Simulation summary

Y2MgSiO6 (space group Cmc21) by r2SCAN+U → unit cell volume 511.2 Å³, number of atoms in the cell 40
CdIn4P4S (space group R3m) by r2SCAN → unit cell volume (hexagonal axes) 771.7 Å³, number of formula units Z 3
LuNi2H6 (space group P6/mmm) by r2SCAN → volume of the unit cell 64.44 Å³, number of formula units Z 1
Zn26PdO27 (space group I4/mmm) by r2SCANh → cell volume (108 atoms) 1051 Å³
ZrVSn (space group I4/mmm) by PBEsol → unit cell volume (Z = 4) 228.7 Å³
V2RuSi2 (space group P4/mbm) by PET-OMat-S (machine-learned potential) → unit cell volume 132.6 Å³, number of atoms in the cell 10
Cs2V5O13 (space group I4mm) by r2SCAN+U+rVV10 → unit-cell volume 681.2 Å³, number of atoms in the cell 40, volume per atom 17.03 Å³
Cs3Ag2Cl (space group P4/mmm) by rev-vdW-DF2 → volume of the conventional unit cell 246.6 Å³, number of atoms in the cell 6
Fe3Ir4 (space group I4/mmm) by r2SCAN → unit cell volume 187.5 Å³, number of formula units Z 2, volume per atom 13.39 Å³
GaAlN2 (space group P3m1) by vdW-DF-cx → volume of the conventional unit cell 43.90 Å³, number of formula units Z 1
sodium acid fluoride (NaHF2) (space group Pnnm) by r2SCAN → unit cell volume 85.74 Å³, number of formula units Z 2
Sr2AsBr (space group R-3m) by r2SCANh → unit cell volume (hexagonal axes) 398.8 Å³, number of formula units Z 3
BaRh2GaAs (space group I4mm) by r2SCAN → cell volume V (Z = 2) 213.6 Å³
beta-Na3AlF6 (space group Fm-3m) by PBE → unit cell volume 516.8 Å³, number of formula units Z 4
Ba2Ni2O5 (space group R-3m) by r2SCAN+U → unit cell volume (hexagonal axes) 431.5 Å³, number of atoms in the cell 27
C2N2S3 (space group Pnma) by r2SCAN+rVV10 → cell volume 518.8 Å³, number of formula units Z 4
Ga3AlNAs3 (space group P3m1) by PET-OMat-S (machine-learned potential) → cell volume 165.2 Å³, number of atoms in the cell 8, volume per atom 20.64 Å³
Sc4Ni7Si6 (space group Im-3m) by PBE → unit-cell volume 470.6 Å³, number of formula units Z 2, volume per atom 13.84 Å³
Mo3Se2Te4 (space group P-6m2) by r2SCAN+rVV10 → unit cell volume 222.0 Å³, number of formula units Z 1
Hf2PbAs3 (space group P-4m2) by vdW-DF3-opt1 → volume of the conventional unit cell (Z = 1) 123.3 Å³
Hf3Te2 (space group I4/mmm) by r2SCAN+rVV10 → unit cell volume (10 atoms) 247.6 Å³, volume per atom 24.76 Å³
Yb7Pb3H2 (space group I4/mmm) by r2SCAN → conventional cell volume 602.4 Å³, number of atoms in the cell 24
LaCoGe3 (space group I4mm) by PET-OMat-S (machine-learned potential) → volume of the unit cell (Z = 2) 189.5 Å³, volume per atom 18.95 Å³
Tl2Ga2S3Se (space group R3m) by r2SCAN+D3(BJ) → unit cell volume (hexagonal axes) 608.0 Å³, number of atoms in the cell 24, volume per atom 25.33 Å³
PaOCl (space group R-3m) by r2SCAN+rVV10 → volume of the conventional unit cell (hexagonal axes) 371.7 Å³, number of formula units Z 6
Be2Si3CN4 (space group P-4m2) by HSE06 → unit-cell volume (20 atoms) 172.4 Å³, volume per atom 8.620 Å³
GeSiO4 (space group I-4) by PBEsol → volume of the unit cell 185.6 Å³, number of formula units Z 2
ScNi4Au (space group F-43m) by r2SCAN → volume of the conventional unit cell 309.6 Å³, number of atoms in the cell 24
LuInNb2O8 (space group Cm) by SevenNet-l3i5 (machine-learned potential) → unit cell volume 360.8 Å³, number of formula units Z 2
CaZn2GaAl (space group F222) by r2SCAN+D3(BJ) → conventional cell volume 367.4 Å³, number of atoms in the cell 20
SrPdF4 (space group I4/mcm) by r2SCAN → volume of the conventional unit cell 362.4 Å³, number of formula units Z 4
RbGaHfBr6 (space group P-31c) by r2SCAN+rVV10 → cell volume V 656.1 Å³, number of atoms in the cell 18